Simulation summary

orthorhombic-I ZrO2 [Pbca], interstitial Zr | r2SCAN with HSE06 band edges (remark: further charges may be stable) | charge-state transition level (+2/+1) referenced to the VBM: 3.80 eV | charge-state transition level (+2/+1) under the CBM: 1.58 eV | charge-state transition level (+1/0) referenced to the VBM: 3.93 eV | charge-state transition level (+1/0) under the CBM: 1.45 eV